compound; symmetry; method; result
Mg₂PtAg; Fm-3m; r²SCAN+rVV10; unit cell volume (Z = 4) 261.9 Å³
Rb₂TiCl₅; P4/mmm; SevenNet-l3i5 (machine-learned potential); "unit cell volume 261.0 Å³; number of atoms in the cell 8; volume per atom 32.63 Å³"
Pd₃B; Pnma; GGA-PBE; "unit cell volume (Z = 4) 207.5 Å³; volume per atom 12.97 Å³"
Ba2PbHfO6; R-3; r²SCAN; "unit cell volume (hexagonal axes) 452.7 Å³; number of atoms in the cell 30"
Hf₂ZrRuN₄; Pmmm; GGA-PBE; "unit cell volume 91.16 Å³; number of formula units Z 1"
Ba2La8Al2Sb2O3; P4/mmm; r²SCAN+rVV10; unit cell volume (34 atoms) 956.8 Å³
ordered SrAl₁.₅In₀.₅S₄; Pm; PET-OMat-S+D3(BJ) (machine-learned potential); "unit cell volume (14 atoms) 329.1 Å³; volume per atom 23.50 Å³"
ordered Ti₀.₅Zr₀.₅O₂; I4₁/a; rigid-ion Morse (force field); "unit cell volume 263.0 Å³; number of atoms in the cell 24; volume per atom 10.96 Å³"
Hf2TiRh; P4/mmm; r²SCAN; "unit cell volume 73.22 Å³; number of formula units Z 1"
BaPuF₅; P4/mmm; r²SCAN; "unit cell volume 105.6 Å³; number of formula units Z 1"
RuNi; P4/mmm; r²SCAN; "unit cell volume 24.17 Å³; number of formula units Z 1; volume per atom 12.09 Å³"
Li₂Ca₉Ni₂Pd₅N₄; Pmm2; r²SCAN; unit cell volume (Z = 1) 399.7 Å³
double perovskite barium magnesium tungstate; -; HSE; "unit cell volume 531.2 Å³; number of formula units Z 4"
ZrTi₂S₃H₃Br₃; Cm; HSE06+D3; "unit cell volume (Z = 2) 394.0 Å³; volume per atom 16.42 Å³"
Ca₅Mn₃O₈; F222; r²SCAN+U; "unit cell volume 812.2 Å³; number of atoms in the cell 64; volume per atom 12.69 Å³"
ordered GaTe₀.₇₅Se₀.₂₅; Pm; PBEsol+D3(BJ); "unit cell volume 214.5 Å³; number of atoms in the cell 8; volume per atom 26.81 Å³"